DFT results

Compound & Symmetry & Method & Result \\
\hline
monoclinic In2Ga2PSbAsN & Pm & B3LYP+SOC & cell volume 190.5 Å³; number of formula units Z 1 \\
triclinic Ni11V8O32 & P-1 & r2SCAN+U & cell volume 551.8 Å³; number of formula units Z 1 \\
monoclinic Ni3GaSi5 & C2/c & r²SCAN & cell volume 473.8 Å³; number of formula units Z 4 \\
hexagonal Sb3Se4 & P6_3/m & GGA-PBEsol & cell volume (14 atoms) 375.7 Å³; volume per atom 26.84 Å³ \\
rhombohedral Ca2CoRh3 & R-3m & GGA-PBEsol & cell volume (hexagonal axes, Z = 3) 301.3 Å³ \\
trigonal Sc2Hf3N4 & P-3m1 & GGA-PBEsol & cell volume 112.7 Å³; number of formula units Z 1; volume per atom 12.52 Å³ \\
monoclinic LiMoO2 & C2/m & r2SCAN+U & cell volume (Z = 2) 81.04 Å³; volume per atom 10.13 Å³ \\
cubic SnOS & P2_13 & r²SCAN & cell volume (12 atoms) 188.5 Å³ \\
hexagonal BaAc2O4 & P6_3/mmc & r²SCAN & cell volume (Z = 2) 271.3 Å³; volume per atom 19.38 Å³ \\
cubic Ag3SbO4 & P-43n & GGA-PBEsol & cell volume 238.8 Å³; number of atoms in the cell 16; volume per atom 14.93 Å³ \\
triclinic C18H20Ag2N8 & P-1 & r2SCAN+rVV10 & cell volume (Z = 1) 465.6 Å³ \\
tetragonal Mg3Zn2Sn & P4/mmm & GGA-PBEsol & cell volume 116.1 Å³; number of atoms in the cell 6 \\
SrCaTi2O6 & Cmcm & PET-MAD-S 1.6 (machine-learned potential) & cell volume 461.5 Å³; number of atoms in the cell 40 \\
cubic TiWCr4 & F-43m & r²SCAN & cell volume 312.5 Å³; number of formula units Z 4 \\
Hf3Al4B2 & R32 & r²SCAN & cell volume (hexagonal axes, Z = 3) 409.4 Å³ \\
trigonal Rb3LaV2O8 & P-3m1 & r²SCAN & cell volume (14 atoms) 259.8 Å³ \\
monoclinic LaLuF6 & P2/m & r²SCAN & cell volume (8 atoms) 126.2 Å³; volume per atom 15.77 Å³ \\
ScZr4In & Cmmm & GGA-PBEsol & cell volume (Z = 2) 264.2 Å³ \\
monoclinic Ba4Sb2O9 & C2/c & r²SCAN & cell volume (Z = 4) 988.8 Å³ \\
TaTi3S4Se4 & P3m1 & rVV10 & cell volume 254.5 Å³; number of atoms in the cell 12 \\
orthorhombic NbGe6 & Cmcm & r²SCAN & cell volume (28 atoms) 564.8 Å³ \\
Ir6Rh6TiAl3 & Fmm2 & PET-OMAD-S (machine-learned potential) & cell volume (Z = 4) 878.2 Å³ \\
trigonal Mg6S3Te2Se & P31m & PET-OMAD-S (machine-learned potential) & cell volume (12 atoms) 316.2 Å³ \\
cubic Hf3TiRh4As4 & P-43m & r²SCAN & cell volume 216.0 Å³; number of formula units Z 1 \\
MgZrBi & P4/nmm & HSE06 & cell volume (6 atoms) 145.2 Å³ \\
monoclinic Li2NiMnO4 & P2/c & r2SCAN+U & cell volume 134.6 Å³; number of formula units Z 2 \\
triclinic C8H11Br3Ti & P-1 & r2SCAN+rVV10 & cell volume (Z = 2) 568.1 Å³ \\
monoclinic Ag2Ga2SeTe3 & C2 & MACE-MPA-0 (machine-learned potential) & cell volume 483.2 Å³; number of formula units Z 2 \\
tetragonal CsNaMg2P2 & P4mm & LDA & cell volume 152.5 Å³; number of formula units Z 1 \\
tetragonal CdGeN2 & I-42d & HSE06 & cell volume (16 atoms) 207.8 Å³; volume per atom 12.99 Å³ \\
rhombohedral Y4Hf3SnO14 & R-3m & MACE-MPA-0 (machine-learned potential) & cell volume (hexagonal axes, 66 atoms) 871.5 Å³ \\
hexagonal Y10FeTl3 & P6_3/mmc & GGA-PBE & cell volume 801.9 Å³; number of formula units Z 2 \\